When ScTlSSe (P6̄m2, hexagonal) is calculated with optB88-vdW, the calculated band gap is 0.78 eV.
We ran r2SCAN+rVV10 on a-AsSbSe (atomic ratio As:Sb:Se = 14:22:64) (remark: a learned potential made the glass; this method failed its lab check; its conductivities tend to be low) and found that its Allen-Feldman thermal conductivity (600 K) is 0.157 W/(m K).
When TlCuZrS₃ (Cmcm, orthorhombic) (at 300 K) is calculated with r²SCAN, the lattice thermal conductivity is 1.7 W/(m K), the isotopically pure lattice thermal conductivity is 1.7 W/(m K), the lattice thermal conductivity in 100 nm grains is 1.5 W/(m K), the lattice thermal diffusivity is 0.94 mm²/s, the isochoric heat capacity is 1.77 MJ/(m³ K) and the heat capacity weighted anharmonic linewidth percent of frequency is 5.2.
When FeNi (Pnma, orthorhombic) is calculated with r²SCAN, the states at the Fermi level is 0.74 per eV per atom.
We ran r²SCAN on Zr₅Ge₃ (P6₃/mcm, hexagonal) and found that its bulk modulus is 129 GPa.
When Sb₂TeS₅ (Cmcm, orthorhombic) is calculated with HSE06+D3, the energy of formation is -0.03 eV per atom.
We ran HSE on BiTeAt (P3m1, trigonal) and found that its calculated band gap is 1.46 eV.
When LiSb₃O₄I₂ (Amm2, orthorhombic) is calculated with r2SCAN+rVV10, the energy of formation is -1.29 eV per atom.
We ran r2SCAN+rVV10 on an Ir₂Si(100) (Pnma)/Ba₂PbO₄(112) (I4/mmm) stack and found that its shortest distance across is 1.62 Å and its interface dipole is 1.30 eV.
We ran RPA+ on HSE06's orbitals on a neutral F-site vacancy in fluorite-type strontium difluoride (q = 0, unpaired electrons: 1) (remark: not checked against measurements) and found that its formation energy (against half a free F2 molecule) is 7.04 eV.
When Rb2La2IrO7 (R-3c) is calculated with r²SCAN, the mean Bader charge (Rb) is 0.84 e, the mean Bader charge (La) is 2.14 e, the mean Bader charge (Ir) is 2.22 e and the mean Bader charge (O) is -1.17 e.
When Ga-site Ni in gallium monophosphide (GaP) is calculated with HSE, the zero phonon line (hole capture at charge -2) is 1.72 eV, the relaxation energy (hole capture at charge -2) is 0.16 eV, the mean phonon energy (hole capture at charge -2) is 29 meV, the lower bound on the Huang Rhys factor (hole capture at charge -2) is 5.5, the classical barrier to nonradiative capture (hole capture at charge -2) is 3.82 eV and the emission peak if radiative (hole capture at charge -2) is 1.56 eV.
We ran r²SCAN on Hf₂V₃Ru (P6₃/mmc, hexagonal) and found that its calculated band gap with spin-orbit coupling is 0.00 eV.
When tetragonal molybdenum nickel boride(111) surface (no spin) is calculated with r²SCAN, the work function is 4.59 eV.
When SnSi₂O₆ (C2/c, monoclinic) is calculated with r²SCAN, the strongest infrared line is 797 cm-1, the strongest infrared line's intensity is 1444 km/mol, the total infrared intensity is 7222 km/mol and the highest polar longitudinal frequency is 1210 cm-1.
We ran r²SCAN on Fe7Ni5 (Cmmm) and found that its shear modulus is 63.3 GPa, its Young's modulus is 171 GPa, its Poisson ratio is 0.35, its density is 8.29 g/cm³, its hydrostatic bulk modulus is 185 GPa and its universal anisotropy index is 3.4.
We ran r²SCAN on HfTi₃Pd₁₂ (P4/mmm, tetragonal) and found that its energy of formation is -0.70 eV per atom.
When Er₂Te₅O₁₃ (P1̄, triclinic) is calculated with HSE (remark: 4f levels left out), the calculated least direct gap is 4.28 eV, the calculated band gap with spin-orbit coupling is 4.13 eV and the calculated least direct gap with spin-orbit coupling is 4.24 eV.
When an IrO₂(101) (P4₂/mnm)/PbS(110) (Fm3̄m) stack is calculated with r2SCAN+rVV10 (remark: this method failed a lab check: work of separation), the work of separation is 1.06 J/m².
When Sr₄HfO₆ (R3̄c, rhombohedral) is calculated with r2SCAN+SOC, the valence spin splitting is 0.00 meV, the valence spin splitting coefficient α is 0.00 eV Å, the conduction spin splitting is 0.00 meV and the conduction spin splitting coefficient α is 0.00 eV Å.
When Ir-193 Moessbauer spectrometry of Ra₃Ir(CN)₃ (P6₃/m, hexagonal) is calculated with r²SCAN, the isomer shift against Ir metal (Ir) is 0.64 mm/s.
When 2H-TaS2 (P63/mmc) (+3% uniaxial strain along [1-100], other dimensions held) is calculated with HSE06+D3(BJ), the density of states within about 0.2 eV of the Fermi level is 0.625 states/eV per atom, the energy relative to the unstrained cell is 10.99 meV/atom and the uniaxial stress, positive in tension is 6.563 GPa.
When Ge-site Al in SrGa₂Ge₂O₈ (P2₁/c, monoclinic) (site 4e at 0.06 0.08 0.74) is calculated with r2SCAN with HSE06 band edges (remark: further charges may be stable), the transition level above valence band (0/-1) is 2.05 eV and the transition level below conduction band (0/-1) is 3.10 eV.
When Hf₂PtZn (Amm2, orthorhombic) is calculated with r²SCAN, the nearest neighbours (Pt–Zn) is 2.70 Å, the nearest neighbours (Hf–Pt) is 2.77 Å and the nearest neighbours (Hf–Zn) is 2.77 Å.